Computed values

Crystal; Symmetry; Theory; Energy change on oxygen adsorption using the HSE06 hybrid functional with Grimme's D4 dispersion [eV]
Zr₂Ta₃Hg₂C₄(0001) slab; P3̄m1; the study of adsorption in HSE06+D4 (starting from r²SCAN's structures); 1.99